r²SCAN+rVV10 run on Hf3Te4 (#12) finished: worst-axis ρ0λ = 71.4 ×10⁻¹⁶ Ω m²
r²SCAN run on Sr2Zn4InSi3 (#115) finished: optical dielectric constant (real part, 633 nm) = 9.8, imaginary part of the dielectric function at 633 nm = 20
r²SCAN run on UCuGa (P63/mmc) finished: mass per unit volume = 11.7 g/cm³
r²SCAN run on KSrScSi2O7 (#14) finished: mean atoms-in-molecules (AIM) charge on K = 0.85 e, mean atoms-in-molecules (AIM) charge on Sr = 1.66 e, mean atoms-in-molecules (AIM) charge on Sc = 2.18 e, mean atoms-in-molecules (AIM) charge on Si = 3.30 e, mean atoms-in-molecules (AIM) charge on O = -1.61 e